First-principles data

Cd4S2TeSe (I-42m)
functional: GGA-PBE
unit cell volume (16 atoms): 476.4 Å³

C13H21Cl2Ir (P-1)
functional: r²SCAN+rVV10
unit cell volume (Z = 2): 667.5 Å³
volume per atom: 9.020 Å³

ZrGeSi4N8 (Pm)
functional: GFN1-xTB (tight binding)
unit cell volume (14 atoms): 165.7 Å³

antiperovskite manganese copper nitride (Pm-3m)
functional: r²SCAN+rVV10
remark: not the ground state
unit cell volume (Z = 1): 60.27 Å³

PdNiSi2 (Pm)
functional: GGA-PBEsol
unit cell volume: 211.5 Å³
number of atoms in the cell: 16

Nb2PtGa3 (P63/mmc)
functional: r²SCAN
cell volume V: 186.0 Å³
number of atoms in the cell: 12
volume per atom: 15.50 Å³

Sc2TiNi3 (Immm)
functional: r²SCAN
volume of the unit cell (Z = 2): 182.5 Å³

Ag2TeO3 (P21/c)
functional: MACE-MPA-0+D3(BJ) (machine-learned potential)
unit cell volume (Z = 4): 360.4 Å³

rutile iron dioxide
functional: r²SCAN+U
cell volume V: 60.60 Å³
number of atoms in the cell: 6
volume per atom: 10.10 Å³

Rb4SeTe (P4/mmm)
functional: DFT-LDA
cell volume V: 259.8 Å³
number of atoms in the cell: 6

AcSCl (F-43m)
functional: r²SCAN
unit cell volume (12 atoms): 351.8 Å³
volume per atom: 29.32 Å³

MgTl2SiTe4 (I-42m)
functional: r²SCAN
volume of the conventional unit cell (16 atoms): 519.1 Å³

KSr5TaO8 (I4mm)
functional: r²SCAN
volume of the unit cell: 494.7 Å³
number of formula units Z: 2

Ca3SeO6 (R-3)
functional: DFT-LDA
cell volume V (hexagonal axes, Z = 3): 351.3 Å³

ZrHfC2 (R-3m)
functional: GGA-PBEsol
unit cell volume (hexagonal axes): 149.6 Å³
number of formula units Z: 3

LuIn2N3 (Immm)
functional: MACE-MPA-0 (machine-learned potential)
volume of the conventional unit cell (12 atoms): 155.6 Å³
volume per atom: 12.97 Å³

FeIrMn2 (Fm-3m)
functional: SevenNet-l3i5 (machine-learned potential)
volume of the conventional unit cell: 203.9 Å³
number of formula units Z: 4

Ta2Nb4C3 (Cm)
functional: SevenNet-0 (machine-learned potential)
cell volume (Z = 2): 256.2 Å³

In2AlSb3 (Imm2)
functional: PET-OMAD-S (machine-learned potential)
unit-cell volume: 391.0 Å³
number of atoms in the cell: 12
volume per atom: 32.59 Å³

V3Pt5 (Amm2)
functional: GGA-PBEsol
conventional cell volume (Z = 2): 225.4 Å³

NH4Cu3W2S8 (R3m)
functional: HSE06+D3
volume of the conventional unit cell (hexagonal axes): 1172 Å³
number of formula units Z: 3

K2Sr(O2)2 (I-42d)
functional: r²SCAN
volume of the unit cell (Z = 4): 506.5 Å³
volume per atom: 18.09 Å³

rock salt zinc sulphide (Fm-3m)
functional: r²SCAN
volume of the conventional unit cell (8 atoms): 129.8 Å³

Ag2CaSnS4 (I-42m)
functional: GGA-PBEsol
conventional cell volume (Z = 2): 394.0 Å³

Sr2MnO3(OH) (P21)
functional: r²SCAN+U+rVV10
cell volume V (Z = 2): 196.8 Å³
volume per atom: 12.30 Å³

MgCu2SnSeTe3 (Cm)
functional: HSE
unit cell volume: 458.4 Å³
number of atoms in the cell: 16

HfO2 (P42/nmc)
functional: DFT-LDA
conventional cell volume: 63.39 Å³
number of formula units Z: 2

NbZn13 (C2/m)
functional: r²SCAN
volume of the conventional unit cell (28 atoms): 432.9 Å³

Ag3Po2 (Pmma)
functional: r²SCAN
unit cell volume (Z = 2): 262.4 Å³

orthorhombic SiSe2 (Ibam)
functional: optB88-vdW
cell volume V (Z = 4): 343.0 Å³

CoCu (C2/m)
functional: MEAM (force field)
conventional cell volume: 139.7 Å³
number of atoms in the cell: 12

Rh8Pt2Al (C2/m)
functional: r²SCAN
cell volume V (Z = 2): 307.6 Å³
volume per atom: 13.98 Å³